Formula; Space group; Functional; Bulk modulus K [GPa]
AlGaGe4Sb2; I-4; DFT (PBEsol); 56